Simulation summary

Calculations on LaRh6Si4 in P-6m2 with PBEsol yield a resistivity at 300 K of a square wire 8 nm wide of 35.8 μΩ cm.